{"compound": "TiNbB4", "space_group": "I-4m2", "method": "r²SCAN", "distance to the convex hull [meV atom⁻¹]": 20, "atomization energy per atom [eV/atom]": 6.91, "density of states at the Fermi energy [per eV per atom]": 0.22, "γ_band [mJ/(mol K²)]": 3.12, "density ρ [g cm⁻³]": 5.76}